DFT results

* hexagonal SnV3S6 in P6_3/mcm: r²SCAN cell volume V 394.8 Å³, number of atoms in the cell 20
* trigonal Cm2SiI2 in P-3m1: r²SCAN+rVV10 unit cell volume 168.4 Å³, number of atoms in the cell 5, volume per atom 33.68 Å³
* orthorhombic AlHSe in Pnnm: r²SCAN+rVV10 volume of the unit cell 225.5 Å³, number of formula units Z 4
* In3Al2GaN6 in Cm: PET-OMAD-S (machine-learned potential) cell volume V (Z = 2) 314.0 Å³
* monoclinic PrPtNiGa2 in P2_1/c: PBE unit cell volume (Z = 4) 384.6 Å³
* orthorhombic As2TeS2 in Pnn2: r²SCAN conventional cell volume (20 atoms) 566.0 Å³, volume per atom 28.30 Å³
* V3Pd6ZnCd2 in Cmmm: SevenNet-0 (machine-learned potential) (remark: doubtful: it relaxed to a cell whose proportions differ from the given one's by over 8%) unit-cell volume 373.3 Å³, number of atoms in the cell 24
* rhombohedral CdZnSeTe in R3m: PET-OMAD-S (machine-learned potential) volume of the conventional unit cell (hexagonal axes) 336.4 Å³, number of formula units Z 3
* tetragonal AgGaTe2 in P-4m2: mBEEF unit cell volume (Z = 1) 122.3 Å³
* monoclinic Ag8Zn3Sc4TiF28 in Pm: r²SCAN volume of the conventional unit cell 624.4 Å³, number of atoms in the cell 44
* trigonal SrBeAsH in P3m1: PBEsol unit cell volume (Z = 1) 63.01 Å³
* Ti2Si in I4/mcm: r²SCAN unit cell volume 185.4 Å³, number of atoms in the cell 12, volume per atom 15.45 Å³
* CdGeAsP in P1: PET-OMAD-S (machine-learned potential) cell volume V (Z = 2) 193.3 Å³
* C15 NbCr2 in Fd-3m: PET-OMat-S (machine-learned potential) volume of the conventional unit cell (Z = 8) 336.0 Å³, volume per atom 14.00 Å³
* SiSn in Imm2: GFN1-xTB (tight binding) volume of the unit cell 325.3 Å³, number of formula units Z 6
* hexagonal LaNi4Zn in P-6m2: r²SCAN unit cell volume (6 atoms) 87.36 Å³